Computed values

Ca3Pd6Bi5 (Immm) / DFT-r2SCAN / formation energy from the elements -0.60 eV/atom
CuTaF6 (P4_2/mcm, No. 132) / DFT-HSE06 / formation energy from the elements -2.83 eV/atom